Computed values

## Ba2SnSbO6 (Fm-3m)
OFR2 results
cell volume (Z = 4): 584.5 Å³

## Re4W3ZrN12 (C2/m)
DFT-PBEsol results
cell volume: 438.8 Å³
number of atoms in the cell: 40

## BaSr5Au6 (Cmmm)
DFT-r2SCAN results
cell volume (Z = 2): 678.2 Å³

## Al6GaInRh8 (I4/mmm)
DFT-r2SCAN results
cell volume: 438.2 Å³
number of formula units Z: 2

## MgCuGe (P4/nmm)
DFT-r2SCAN results
cell volume (Z = 2): 97.86 Å³
volume per atom: 16.31 Å³

## TiNaCsSe3 (Cmcm)
r2SCAN+rVV10 results
cell volume (Z = 4): 715.0 Å³

## Ni2Ru4Lu3Y3 (I4/mmm)
DFT-HSE06 results
cell volume (Z = 2): 451.3 Å³

## ZrHfC (R-3m)
DFT-r2SCAN results
cell volume (hexagonal axes): 887.8 Å³
number of atoms in the cell: 54